DFT results

formula & functional & remark & work of separation W$_{sep}$ [J m⁻²] & min(W$_{sep}$, 2γ_metal) [J m⁻²] & Young's contact angle [°] \\
\hline
film of Sn(100) on ZnTiO$_3$(10$\bar{1}$4) (ilmenite type) & r2SCAN+rVV10 & this method failed a lab check: a work of adhesion's change between two substrates & 0.540 & 0.537 & 95.5 \\